DFT results

When NdCrOSeS [#12] (temperature: 300) is calculated with HSE06 hybrid DFT (remark: without scattering by spins), the κ_L along the highest-κ_L direction (BTE, HSE06, 300 K) is 10.76 W/m-K, the mean lattice contribution to the thermal conductivity at 300 K with all elements monoisotopic (Boltzmann equation, HSE06) is 7.88 W/m-K, the a-axis lattice thermal conductivity at 300 K (BTE, HSE06) is 6.37 W/m-K, the κ_ph,b (300 K, HSE06 BTE) is 10.76 W/m-K and the lattice thermal conductivity along the c axis at 300 K (BTE, HSE06) is 5.63 W/m-K.